Computed values

Crystal	Space group	Functional	Sommerfeld coefficient [mJ/(mol K²)]
Se4Sn3	R-3m, No. 166	PBEsol with the coupling to phonons	9.81
N4YZr3	Pm-3m, No. 221	PBEsol with the coupling to phonons	8.56